formula & functional & mean free path above which phonons carry half of the heat at 300 K (Boltzmann transport, HSE06) [nm] & 4-phonon scattering normalised by total scattering for heat-transporting modes at 300 K (phonon Boltzmann equation, HSE06 hybrid DFT) [%] \\
\hline
CoCaSi$_{2}$O$_{6}$ pyroxene & DFT-HSE06 & 21.5 & 8.2 \\